Task: estimate the DFT (r2SCAN) result for InMg2SbN4 (#31).
Answer: main component V_zz of the EFG tensor at Mg -0.41 ×10²¹ V/m², magnesium electric field gradient (EFG) asymmetry parameter 0.83, absolute value of the nuclear quadrupole coupling constant of magnesium 1.96 MHz, max. NQR freq. (Mg) 0.534 MHz, main component V_zz of the EFG tensor at In -3.16 ×10²¹ V/m² and indium electric field gradient (EFG) asymmetry parameter 0.79

Q: What does DFT (r2SCAN) give for LaCm4N5 (#79)?
A: The main component V_zz of the EFG tensor at La is -3.92 ×10²¹ V/m², the lanthanum electric field gradient (EFG) asymmetry parameter is 0.00, the absolute value of the nuclear quadrupole coupling constant of lanthanum is 19.5 MHz and the max. NQR freq. (La) is 4.19 MHz.